Calculated properties

Q: What does r²SCAN+D3(BJ) give for substitutional As on the S site (AsS) (site 7 of 7) in Ta2W2S7Se in Cm, monoclinic (1 of 21 replaced)?
A: The N(E) within ~0.4 eV of EF is 0.319 states/eV per atom.

Task: estimate the r²SCAN with HSE06 band edges result for substitutional C on the N site (CN) in orthorhombic BeSiN2 (site 4a: 0.08 0.62 0.37).
Answer: emission bandwidth at 300 K for electron capture by a center of charge 0 0.70 eV

Task: estimate the r²SCAN result for Ca8Au2Ga in Cm, monoclinic.
Answer: worst-axis resistivity scaling figure of merit ρ0 × λ 39.8 ×10⁻¹⁶ Ω m²

Q: What does PBEsol give for PbCd2Se3 in P3m1, trigonal (remark: doubtful)?
A: The one-third of the trace of the high-frequency dielectric tensor is 8.043 and the zero-frequency electronic refractive index (directional average) is 2.836.

When unstrained CuInTe2 (I-42d) is measured, the band gap is 0.96 eV (approximate).
Task: estimate the HSE06 result for CuInTe2 in I-42d (+5.4% shear strain between [110] and [001]).
Answer: theoretical Eg (direct) 0.889 eV, strain energy 8.178 meV per atom and shear stress component 1.587 GPa

Task: estimate the r²SCAN result for Nb3Mo3AlSn in R3.
Answer: Vzz(Nb) 6.29 ×10²¹ V/m², asymmetry parameter of the electric field gradient at Nb 0.80, absolute value of eQV_zz/h at the niobium nucleus 48.7 MHz, highest zero-field quadrupole resonance frequency of the Nb nuclei 7.67 MHz, Vzz(Mo) 9.73 ×10²¹ V/m² and asymmetry parameter of the electric field gradient at Mo 0.61

Q: What does HSE06 give for KNaPuBr6 in P-31c?
A: The theoretical energy band gap is 2.19 eV.

Q: What does r²SCAN+rVV10 give for monolayer MoS2 on Ir(110)?
A: The unrelaxed W_sep is 1.939 J/m², the interlayer spacing at the contact is 2.154 angstrom and the work function Φ of the contact is 4.884 eV.